First-principles data

LDA predicts that TaRuCoGa (space group F-43m) (remark: other calculations of this phase find no net moment) has a net moment per formula unit of 0.70 μB. r²SCAN+rVV10 predicts that CsPaSe2 (space group P2_1/m) has a net moment of 2.0 μB/formula unit.